We ran PBE+U on Na4AuVO5 in Cmcm and found that its unit cell volume (Z = 4) is 615.1 Å³ and its volume per atom is 13.98 Å³.

We ran r²SCAN on AlCo5MoNb in Amm2 and found that its unit cell volume (16 atoms) is 191.1 Å³.

When Bi2YLi3Se2S4 in P-3m1 is calculated with r²SCAN, the unit cell volume is 264.4 Å³, the number of formula units Z is 1 and the volume per atom is 22.03 Å³.

We ran MS-PBEl on post-aragonite strontium carbonate in Pmmn and found that its unit cell volume (10 atoms) is 124.3 Å³.

When AlCr8Ta3 in P3m1 is calculated with r²SCAN, the unit cell volume is 160.7 Å³, the number of atoms in the cell is 12 and the volume per atom is 13.39 Å³.

When BaPt in P63/mmc is calculated with r²SCAN, the unit cell volume (4 atoms) is 122.0 Å³.

When GaRh2Zr in I4/mmm is calculated with LAK, the unit cell volume (Z = 2) is 130.0 Å³ and the volume per atom is 16.26 Å³.

We ran r²SCAN on Pt4MnSc3 in P4/mmm and found that its unit cell volume (8 atoms) is 136.3 Å³.

We ran PBEsol on Tl2ZrCl4Br2 in C2/m and found that its unit cell volume (18 atoms) is 525.4 Å³ and its volume per atom is 29.19 Å³.

When WCuBa2O6 in I4/mmm is calculated with r²SCAN, the unit cell volume (Z = 2) is 269.8 Å³.

We ran revPBE on eta-Sn4Au in Ccce and found that its unit cell volume (20 atoms) is 538.8 Å³.

We ran PBEsol on PbCdSe2 in P4/mmm and found that its unit cell volume is 101.5 Å³, its number of formula units Z is 1 and its volume per atom is 25.39 Å³.

When PbAu3Pd4 in I4/mmm is calculated with r²SCAN, the unit cell volume is 270.4 Å³ and the number of atoms in the cell is 16.

We ran r2SCAN+rVV10 on ThC2N4 in I4/mcm and found that its unit cell volume (Z = 4) is 360.4 Å³.

When Al2Mo5W in P-4m2 is calculated with EAM (force field), the unit cell volume (8 atoms) is 131.8 Å³ and the volume per atom is 16.47 Å³.

We ran PET-OMat-S (machine-learned potential) on AlB2-type zirconium diboride and found that its unit cell volume is 30.89 Å³, its number of atoms in the cell is 3 and its volume per atom is 10.30 Å³.